| Formula | Case | Method | Remark | Result |
|---|---|---|---|---|
| amorphous Si–N (42.9 at.% Si and 57.1 at.% N) | chromium incorporated on the silicon site (Cr_Si) | HSE | this method missed its lab check in oxides; a learned potential made the glass; often inside a band | standard deviation over sites of the vertical level above valence band (charge -1 to -2) 0.28 eV |
| amorphous HfSiO4 | Ag on Hf's site | HSE | this method missed its lab check; a learned potential made the glass | standard deviation over sites of the vertical level above valence band (charge 0 to -1) 0.25 eV; standard deviation over sites of the vertical level above valence band (charge -1 to -2) 0.47 eV; standard deviation over sites of the vertical level above valence band (charge -2 to -1) 0.19 eV; standard deviation over sites of the vertical level above valence band (charge -2 to -3) 0.31 eV; standard deviation over sites of the vertical level above valence band (charge -3 to -2) 0.38 eV |
| amorphous Si₀.₄N₀.₄O₀.₂ | nitrogen self-interstitial (Nᵢ) | HSE | this method missed its lab check in oxides; a learned potential made the glass; only 3 of 6 sites gave a value | standard deviation over sites of the vertical level above valence band (charge -2 to -1) 0.29 eV |
| amorphous AlN | C on N's site | HSE | this method missed its lab check in oxides; a learned potential made the glass | standard deviation over sites of the vertical level above valence band (charge +2 to +1) 0.45 eV; standard deviation over sites of the vertical level above valence band (charge 0 to -1) 0.63 eV; standard deviation over sites of the vertical level above valence band (charge -1 to 0) 0.21 eV |
| amorphous Zn₀.₂Sn₀.₂O₀.₆ | oxygen vacancy (V_O) | HSE | this method missed its lab check; a learned potential made the glass | standard deviation over sites of the vertical level above valence band (charge +1 to +2) 0.20 eV; standard deviation over sites of the vertical level above valence band (charge 0 to +1) 0.39 eV |
| amorphous Al₀.₄O₀.₆ | arsenic incorporated on the oxygen site (As_O) | HSE | this method missed its lab check; a learned potential made the glass; often inside a band | standard deviation over sites of the vertical level above valence band (charge +1 to 0) 0.23 eV |
| amorphous Si₀.₃₃₃₃O₀.₆₆₆₇ | cobalt interstitial (Coᵢ) | HSE | this method missed its lab check; a learned potential made the glass; HSE06 spreads holes too much in silica | standard deviation over sites of the vertical level above valence band (charge +2 to +1) 0.32 eV; standard deviation over sites of the vertical level above valence band (charge +1 to +2) 0.19 eV; standard deviation over sites of the vertical level above valence band (charge +1 to 0) 0.12 eV; standard deviation over sites of the vertical level above valence band (charge 0 to +1) 0.62 eV |
| amorphous Ge₀.₃₃₃₃O₀.₆₆₆₇ | tungsten incorporated on the germanium site (W_Ge) | HSE | this method missed its lab check; a learned potential made the glass | standard deviation over sites of the vertical level above valence band (charge +2 to +1) 0.17 eV; standard deviation over sites of the vertical level above valence band (charge +1 to +2) 0.26 eV; standard deviation over sites of the vertical level above valence band (charge 0 to +1) 0.32 eV; standard deviation over sites of the vertical level above valence band (charge -1 to 0) 0.45 eV |
| amorphous La₀.₁₈₁₈Hf₀.₁₈₁₈O₀.₆₃₆₄ | carbon incorporated on the oxygen site (C_O) | HSE | this method missed its lab check; a learned potential made the glass | standard deviation over sites of the vertical level above valence band (charge +2 to +1) 0.23 eV; standard deviation over sites of the vertical level above valence band (charge +1 to +2) 0.25 eV; standard deviation over sites of the vertical level above valence band (charge +1 to 0) 0.32 eV; standard deviation over sites of the vertical level above valence band (charge 0 to +1) 0.68 eV; standard deviation over sites of the vertical level above valence band (charge -1 to 0) 0.29 eV; standard deviation over sites of the vertical level above valence band (charge -1 to -2) 0.26 eV |
| hydrogenated amorphous silicon, with 10% H | H vacancy | HSE | this method missed its lab check in oxides; a learned potential made the glass | standard deviation over sites of the vertical level above valence band (charge 0 to -1) 0.16 eV |
| amorphous Sc₀.₄O₀.₆ | copper interstitial (Cuᵢ) | HSE | this method missed its lab check; a learned potential made the glass | standard deviation over sites of the vertical level above valence band (charge +2 to +1) 0.37 eV; standard deviation over sites of the vertical level above valence band (charge +1 to +2) 0.70 eV; standard deviation over sites of the vertical level above valence band (charge 0 to +1) 0.34 eV; standard deviation over sites of the vertical level above valence band (charge 0 to -1) 0.25 eV; standard deviation over sites of the vertical level above valence band (charge -1 to 0) 0.07 eV |
| amorphous Ga₀.₄O₀.₆ | gold incorporated on the gallium site (Au_Ga) | HSE | this method missed its lab check; a learned potential made the glass; often inside a band | standard deviation over sites of the vertical level above valence band (charge 0 to +1) 0.17 eV; standard deviation over sites of the vertical level above valence band (charge 0 to -1) 0.27 eV; standard deviation over sites of the vertical level above valence band (charge -1 to -2) 0.32 eV |
| amorphous Al₀.₂₅Si₀.₁₂₅O₀.₆₂₅ | arsenic incorporated on the aluminum site (As_Al) | HSE | this method missed its lab check; a learned potential made the glass; HSE06 spreads holes too much in silica | standard deviation over sites of the vertical level above valence band (charge +2 to +1) 0.44 eV; standard deviation over sites of the vertical level above valence band (charge +1 to 0) 0.81 eV; standard deviation over sites of the vertical level above valence band (charge 0 to +1) 0.46 eV; standard deviation over sites of the vertical level above valence band (charge -1 to 0) 0.45 eV |
| amorphous HfAl2O5 | Lu on Hf's site | HSE | this method missed its lab check; a learned potential made the glass | standard deviation over sites of the vertical level above valence band (charge 0 to -1) 0.26 eV |
| amorphous Al₀.₂₈₅₇Mg₀.₁₄₂₉O₀.₅₇₁₄ | niobium incorporated on the aluminum site (Nb_Al) | HSE | this method missed its lab check; a learned potential made the glass; often inside a band | standard deviation over sites of the vertical level above valence band (charge +1 to 0) 0.21 eV |
| amorphous ZrO2 | holes trapped by the film itself | HSE | this method missed its lab check; a learned potential made the glass | standard deviation over sites of the vertical level above valence band (charge +1 to 0) 0.18 eV |